Computed values

Compound & Space group & Functional & Remark & Result \\
\hline
potassium copper hafnium telluride (K2Cu2HfTe4) & C222 & r²SCAN+rVV10 & - & cell volume (18 atoms) 535.0 Å³ \\
Ni2RuAl3 & P-3m1 & PET-OMAD-S (machine-learned potential) & - & cell volume (6 atoms) 73.39 Å³ \\
YRhZn4 intermetallic & F-43m & r²SCAN+rVV10 & - & cell volume 367.0 Å³; number of atoms in the cell 24 \\
Cd2CoSn & P63/mmc & r2SCAN meta-GGA & - & cell volume 150.0 Å³; number of atoms in the cell 8; volume per atom 18.75 Å³ \\
TiPtZn2 & Fm-3m & r2SCAN meta-GGA & - & cell volume 230.1 Å³; number of atoms in the cell 16 \\
LaHgHfBi3 intermetallic & P2_1/m & HSE06 hybrid DFT & - & cell volume 349.2 Å³; number of formula units Z 2; volume per atom 29.10 Å³ \\
FeB-type ZrGe & - & PET-MAD-S 1.6 (machine-learned potential) & - & cell volume (Z = 4) 151.4 Å³ \\
GaB5N6 & P-62m & GFN1-xTB (tight binding) & doubtful: it relaxed to a cell whose proportions differ from the given one's by over 8% & cell volume (Z = 1) 127.4 Å³ \\
Sc7Ti & P-6m2 & DFT (PBEsol) & - & cell volume (Z = 1) 180.5 Å³ \\
Cs2AgInCl6 double perovskite & Fm-3m & revPBE+D3 & - & cell volume (40 atoms) 1186 Å³; volume per atom 29.64 Å³ \\
Ba15FeP48 & P1 & r²SCANh & - & cell volume (64 atoms) 1610 Å³ \\
Sc3Ir3Si4 & Im-3m & DFT (PBE) & - & cell volume (Z = 4) 694.8 Å³; volume per atom 17.37 Å³ \\
cesium selenide (Cs2Se) & Fdd2 & r²SCAN+rVV10 & - & cell volume (24 atoms) 1105 Å³ \\
Rh3Co4 intermetallic & Imm2 & r2SCAN meta-GGA & doubtful & cell volume (Z = 2) 174.4 Å³ \\
Ba2Ag4InPb3 & P-4m2 & MS-B86bl & - & cell volume (Z = 1) 282.4 Å³; volume per atom 28.24 Å³ \\
BaSn2Cl6 & P21/c & HSE06+D3 & - & cell volume (36 atoms) 980.6 Å³ \\